[r2SCAN-L] FeNiAl2 (space group P4/mmm): unit cell volume (4 atoms) = 46.50 Å³, volume per atom = 11.62 Å³
[r2SCAN+rVV10] CsCdAuSe2 (space group Cmme): unit cell volume (20 atoms) = 602.0 Å³, volume per atom = 30.10 Å³
[MACE-MPA-0 (machine-learned potential)] SnSiO4 (space group I41md): cell volume V = 247.6 Å³, number of formula units Z = 4
[hybrid DFT (HSE06)] GaAlB2Sb4 (space group Pmm2): unit-cell volume = 185.4 Å³, number of atoms in the cell = 8, volume per atom = 23.17 Å³
[hybrid DFT (HSE06)] KInS2 (space group P3m1): unit-cell volume = 104.8 Å³, number of formula units Z = 1, volume per atom = 26.20 Å³
[DFT (r2SCAN)] AgZnAsO4 (space group I-4): unit cell volume = 204.8 Å³, number of formula units Z = 2
[r2SCAN+rVV10] LaScInN3 (space group Imm2): unit-cell volume = 175.7 Å³, number of atoms in the cell = 12
[DFT (r2SCAN)] Fe2CoPdPt4 (space group P4mm): unit cell volume = 112.5 Å³, number of atoms in the cell = 8
[DFT (r2SCAN)] Cu7Ag (space group Pmmm): volume of the conventional unit cell (Z = 1) = 97.76 Å³
[MS0] Ag2Al (space group P2/m) (remark: doubtful: it relaxed to a cell whose proportions differ from the given one's by over 8%): unit cell volume (Z = 2) = 96.80 Å³, volume per atom = 16.13 Å³
[DFT-PBE] Al2AsBi (space group R3m): volume of the unit cell (hexagonal axes, Z = 3) = 337.0 Å³
[r2SCAN+U] AlVO2(BO3) (space group P21/c): volume of the conventional unit cell = 344.6 Å³, number of formula units Z = 4, volume per atom = 10.77 Å³
[DFT (r2SCAN)] Ba3Sr4In4 (space group Immm): unit cell volume (22 atoms) = 935.9 Å³
[vdW-DF2] CaZnOS (space group P63mc): cell volume (Z = 2) = 148.9 Å³
[DFT (r2SCAN)] BaCr2H4O (space group I4mm): unit cell volume (16 atoms) = 214.6 Å³, volume per atom = 13.41 Å³
[DFT (LDA)] Ru2CoNi (space group P4/mmm) (remark: doubtful): volume of the unit cell (Z = 1) = 46.76 Å³, volume per atom = 11.69 Å³
[r2SCAN+D4] La4P2I3 (space group P-3m1): unit-cell volume = 302.9 Å³, number of atoms in the cell = 9
[PBE+U] Sr3ZnVO6 (space group Cc): unit cell volume = 610.7 Å³, number of atoms in the cell = 44
[DFT (r2SCAN)] InGaAl2Sb4 (space group R3m): unit cell volume (hexagonal axes) = 737.9 Å³, number of formula units Z = 3
[PET-OMat-S (machine-learned potential)] Mn2Ag4GaPb (space group R-3m): cell volume (hexagonal axes) = 440.6 Å³, number of formula units Z = 3
[DFT-PBE] NiPd8As (space group C2/m): conventional cell volume = 597.6 Å³, number of atoms in the cell = 40
[DFT (r2SCAN)] Pd8Cd7AuBi2 (space group C2): cell volume = 654.8 Å³, number of formula units Z = 2
[DFT-PBE] CsCu2I3 (space group Cmcm): cell volume (Z = 4) = 899.0 Å³
[r2SCAN+rVV10] wurtzite LiBr: unit cell volume = 97.96 Å³, number of formula units Z = 2
[DFT-PBEsol] ZnHfO3 (space group R3c): cell volume (hexagonal axes) = 344.5 Å³, number of formula units Z = 6, volume per atom = 11.48 Å³
[PET-OMat-S (machine-learned potential)] CePd2Si2 (space group I4/mmm): unit cell volume = 176.6 Å³, number of formula units Z = 2
[DFT (r2SCAN)] Ti3Co4Cu (space group R-3m): conventional cell volume (hexagonal axes) = 291.7 Å³, number of atoms in the cell = 24
[DFT-PBEsol] WRu2Pd (space group P4/mmm): unit cell volume (4 atoms) = 56.21 Å³
[DFT (LDA)] A15 V3Al: cell volume (8 atoms) = 104.5 Å³, volume per atom = 13.06 Å³
[DFT-PBEsol] MgZnCd2O4 (space group Cmc21): unit cell volume (32 atoms) = 445.0 Å³, volume per atom = 13.91 Å³
[DFT-PBE] CrTi2N3 (space group P-3m1): unit cell volume = 55.94 Å³, number of atoms in the cell = 6
[r2SCAN+rVV10] RbGaTe2 (space group I-42d): conventional cell volume = 585.1 Å³, number of formula units Z = 4